DFT results

formula, space group, method, result
orthorhombic HfFeZn2, "Cmcm, no. 63", r2SCAN meta-GGA, cell volume V (Z = 4) 245.8 Å³
hexagonal yttrium manganite, "P6_3cm, no. 185", revTPSS, cell volume V (30 atoms) 372.0 Å³
monoclinic InBiSe2, "Cm, no. 8", r2SCAN meta-GGA, cell volume V (8 atoms) 242.4 Å³
tetragonal Ba2BiCuSe4, "I-42d, no. 122", r²SCAN+rVV10, cell volume V (Z = 4) 882.9 Å³
triclinic Cs2Sb2STe3, "P1, no. 1", AM05, cell volume V (8 atoms) 364.4 Å³; volume per atom 45.55 Å³
KHg2GaTe4, I-42m, MACE-MPA-0 (machine-learned potential), cell volume V 592.8 Å³; number of atoms in the cell 16; volume per atom 37.05 Å³
NbVB6, Cm, DFT (PBEsol), cell volume V (16 atoms) 132.7 Å³
cubic lead hexafluorozirconate, "Fm-3m, no. 225", r2SCAN meta-GGA, cell volume V 715.8 Å³; number of atoms in the cell 32